Simulation summary

r²SCAN run on RuIr2ZnGa2SnGe(103) slab (space group Pnn2) finished: surface energy γ = 1.41 J m⁻²